Cu2HgSnTe4 (I-4, tetragonal)
functional: r2SCAN
magnetic moment: 0.00 μB per formula unit